compound & space group & method & result \\
\hline
ordered Cs0.5K0.5O & No. 189 & HSE06 & theoretical direct band gap 3.96 eV \\
CsRuO3 & P63/mmc & HSE06 & theoretical direct band gap 2.66 eV; ρ_calc 5.02 g/cm³ \\
K2NaH3 & No. 164 & HSE06 & theoretical direct band gap 4.61 eV \\
Be2Ga2Te5 & No. 5 & HSE06 & theoretical direct band gap 2.45 eV \\
NaBP2O7 & P2/c & HSE06 & theoretical direct band gap 7.96 eV \\
Sc2CBr2 & No. 164 & r²SCAN+rVV10 & theoretical direct band gap 1.43 eV \\
Sc4Hf3O12 & No. 2 & HSE06 & theoretical direct band gap 6.08 eV \\
ordered VI0.5Br1.5 & No. 7 & r2SCAN & theoretical direct band gap 1.60 eV \\
omeiite (OsAs2) & Pnnm & HSE06 & theoretical direct band gap 1.59 eV \\
Ge2Cl3F & No. 8 & HSE06 & theoretical direct band gap 2.30 eV \\
CrAsTe & P213 & PBE & theoretical direct band gap 1.01 eV \\
BaGa2SiTe6 & P1 & HSE06 & theoretical direct band gap 2.10 eV \\
Rb2HgCl4 & No. 123 & HSE06 & theoretical direct band gap 3.01 eV \\
LiBPO4F & P21 & HSE06 & theoretical direct band gap 8.59 eV \\
InBrF2 & No. 12 & HSE06 & theoretical direct band gap 4.22 eV \\
P2O5 & No. 5 & r²SCAN+rVV10 & theoretical direct band gap 5.96 eV \\